Computed values

Q: What does r2SCAN give for CaIr4Zn2Ge2 (I4/mmm)?
A: The cell volume (18 atoms) is 286.7 Å³ and the volume per atom is 15.93 Å³.